Crystal, Symmetry, Case, Method, Remark, Result
C14H17N3O5, P-1, -, r²SCAN+rVV10, -, hole mass (at 29° from [101]) 21 m_e; hole mass (at 12° from [10−1]) 26 m_e
CdAs2O6 (cadmium metaarsenate), P-31m, "gap: G0W0, wavelength: 589, thickness: 500", "r²SCAN+rVV10 with independent particles and G0W0's gap, at long wavelengths", -, long-wave refractive index by independent particles 1.86; long-wave birefringence by independent particles 0.047
Mg2 Mn1 N2, C2/m, -, DFT-HSE06, -, electronic permittivity 11.8; refractive index 3.43; birefringence 1.172; reflectance below the gap 0.301; electronic polarisability 11.1 Å³ per formula unit
La2 Se4 Zn1, Fd-3m, -, r²SCAN+rVV10, -, field gradient's asymmetry (Se) 0.00
Er1 Li3 Pm2 Se6, C2/m, -, DFT-r2SCAN, -, volume 23.9 Å³ per atom
Sc4Pd5Cu, P4/mmm, -, DFT-r2SCAN, -, absorption of a small sphere in water (400 to 700 nm) 26 μm²/μm³; absorption of a small sphere in water (700 to 1350 nm) 7.9 μm²/μm³
low-temperature monoclinic bismuth orthophosphate, -, Mg-on-Bi substitution (Mg_Bi), r²SCAN with HSE06 band edges, further charges may be stable, transition level above valence band (0/-1) 1.02 eV; transition level below conduction band (0/-1) 4.31 eV
B6 Co2 Y5, R-3m, -, DFT-r2SCAN, -, mean Bader basin volume (Y) 19.4 Å³; mean Bader basin volume (Co) 18.1 Å³; mean Bader basin volume (B) 8.8 Å³
Ca1 Ir1 O6 Pd1, P-31c, at 600 K, DFT-r2SCAN, -, median free path (heat carriers) 16 nm; median speed (heat carriers) 2.6 km/s; median lifetime (heat carriers) 5.7 ps
Mg5PdZn2, I4/mcm, -, DFT-r2SCAN, -, volume 18.6 Å³ per atom
YGeS, I4/mmm, -, DFT-r2SCAN, -, resistivity times mean free path along worst axis 175 ×10⁻¹⁶ Ω m²
C8H6AgF6N4P, Fdd2, -, r²SCAN+rVV10, -, "electrons per atom (filled shells, N 2p) 3.5; band centre from the valence band top (filled shells, N 2p) -4.70 eV; electrons per atom (filled shells, H 1s) 0.7; band centre from the valence band top (filled shells, H 1s) -6.52 eV; electrons per atom (filled shells, F 2p) 5.6; band centre from the valence band top (filled shells, F 2p) -5.15 eV"
NbPd14Sb, P4/mmm, -, DFT-r2SCAN, -, plasma frequency 3.28 eV; rms Fermi velocity 2.75 ×10⁵ m/s; resistivity times mean free path 14.8 ×10⁻¹⁶ Ω m²; lowest plasma frequency 3.02 eV; highest plasma frequency 3.41 eV; resistivity times mean free path along best axis 14.5 ×10⁻¹⁶ Ω m²
CaMgSi (calcium magnesium silicide), Pnma, at 300 K, DFT-r2SCAN, -, cubic forces at classical thermal displacements percent of harmonic 17; four phonon percent of heat carrying phonons scattering 6; tunnelling percent of conductivity 4
C5H2Cl2N4, P212121, -, r²SCAN+rVV10, -, "electrons per atom (filled shells, Cl 3p) 5.0; band centre from the valence band top (filled shells, Cl 3p) -2.74 eV"
Cu3NbTe2S2, Cmm2, -, DFT-HSE06, -, electronic permittivity 6.87; refractive index 2.62; birefringence 0.216; reflectance below the gap 0.200; electronic polarisability 29.7 Å³ per formula unit
K2 O8 Pd1 S2, P-1, at 300 K, DFT-r2SCAN, -, cubic forces at classical thermal displacements percent of harmonic 15
B2 F8 K1 Rb1, R-3m, -, DFT-r2SCAN, -, energy above hull 8 meV/atom; cohesive energy 5.00 eV/atom; density 2.86 g/cm³
Mo2 O23 P4 Si4, P-1, -, r²SCAN+U and HSE06, -, static permittivity 5.9
Co2 Si2 Zr1, I4/mmm, "Ir-on-Co substitution (Ir_Co), 10% Ir", DFT-HSE06, -, density of states within about 0.4 eV of the Fermi level 0.296 states/eV per atom
ordered Ga0.5Al0.5Sb, R3m, +2.4% biaxial strain in the (0001) plane, MS0, -, volume 30.3 Å³ per atom
scheelite-type NaTcO4, I41/a, -, DFT-r2SCAN, -, energy above hull 0.0 meV/atom; cohesive energy 4.89 eV/atom; density 3.74 g/cm³
Sn3 Te3 Y10, P-62m, -, DFT-r2SCAN, -, log moment slope with log volume 2.59; hydrostatic bulk modulus 63.4 GPa
Mo5 V3, P4/mmm, -, DFT-r2SCAN, without LO-TO splitting, top optical phonon 310 cm⁻¹